P vacancy in Cd2SnSiP4 in I-4 (in the growth that favours it most) was studied in r²SCAN with HSE06 band edges, where its formation energy for EF in the middle of the band gap equals 1.88 eV.
The O_S defect in HfS2 in Fd-3m, No. 227 (in the growth that favours it most) was studied in r²SCAN with HSE06 band edges, where its formation energy for EF in the middle of the band gap equals 0.60 eV.